Computed values

compound & symmetry & case & functional & remark & result \\
\hline
YNbRh2Sb2 & Pmn21 & - & HSE06 + SOC & - & undoped Seebeck coefficient (a, 600 K) 447 μV/K; undoped Seebeck coefficient (a, 900 K) 288 μV/K; undoped Seebeck coefficient (b, 600 K) -653 μV/K; undoped Seebeck coefficient (b, 900 K) -324 μV/K; undoped Seebeck coefficient (c, 600 K) -184 μV/K; undoped Seebeck coefficient (c, 900 K) -179 μV/K \\
Rh2Te & P31m & neutral vacant tellurium site (VTe) (site 2 of 2), Rh-rich limit, 27-atom supercell & PET-OMAD-S (machine-learned potential) & - & defect formation energy 2.17 eV \\
Ti2VRu & P4/mmm & - & r²SCAN & - & states at the Fermi level per eV per atom of its element (Ti 3d) 0.65; states at the Fermi level per eV per atom of its element (V 3d) 0.51; states at the Fermi level per eV per atom of its element (Ru 4d) 0.19 \\
AlTa3Te6 & Pnma & - & r²SCAN+rVV10 & - & states at Fermi level with spin-orbit coupling 0.49 per eV per atom \\
Ca7Cd25Al16As16S32 & R3m & - & r²SCAN+rVV10 & - & net moment 0.00 μB per atom \\
TiWB2 & Amm2 & neutral vacant titanium site (VTi), 28-atom host supercell, chemical potentials taken from the elemental phases & mBEEF & doubtful: it includes the strain energy of another functional's geometry & defect formation energy 5.23 eV \\
Sr3CdIrO6 & R-3c & - & r²SCAN & - & rms displacement along one axis at 298 K (Sr) 0.078 Å; rms displacement along one axis at 298 K (Cd) 0.082 Å; rms displacement along one axis at 298 K (Ir) 0.057 Å; rms displacement along one axis at 298 K (O) 0.085 Å \\
PtCr2Te6 & P-31m & - & r²SCAN+rVV10 & - & log moment slope with log volume 0.33; hydrostatic bulk modulus 34.9 GPa \\
HfTaRu2 & P4/mmm & - & r²SCAN & - & field gradient Vzz (Hf) -0.38 ×10²¹ V/m²; field gradient's asymmetry (Hf) 0.00; quadrupole coupling size (Hf) 30.9 MHz; highest NQR line (Hf) 6.63 MHz; field gradient Vzz (Ta) -0.43 ×10²¹ V/m²; field gradient's asymmetry (Ta) 0.00 \\
C9H5NO3 & Pbcn & - & r²SCAN+rVV10 shifted to the HSE06 gap & - & refractive index at 589 nm (along a) 1.83; refractive index at 589 nm (along b) 2.28; refractive index at 589 nm (along c) 1.71 \\
Ba6Ag5 & Immm & - & r²SCAN & - & elastic constant (C11) 36.3 GPa; elastic constant (C12) 12.8 GPa; elastic constant (C13) 16.6 GPa; elastic constant (C22) 38.6 GPa; elastic constant (C23) 13.2 GPa; elastic constant (C33) 35.4 GPa \\
Mo(O2)F5 & Immm & - & r²SCAN+rVV10 & - & site moments (Mo) 0.50 μB; site moments (O) 0.57 μB \\